Calculated properties

Q: What does DFT (PBE) give for SnF3 (Imma)?
A: The magnetic moment is 0.00 μB/formula unit.

Task: estimate the r2SCAN meta-GGA result for copper chromium oxide (Cu2CrO4) (I41/amd, tetragonal).
Answer: magnetic moment 0.00 μB/formula unit